[GFN1-xTB (tight binding)] ordered GaAs0.8Sb0.2 (Imm2, No. 44): unit cell volume = 500.1 Å³, number of atoms in the cell = 20
[DFT-r2SCAN] MgHfN2 (R-3m): unit cell volume (hexagonal axes) = 134.5 Å³, number of atoms in the cell = 12, volume per atom = 11.21 Å³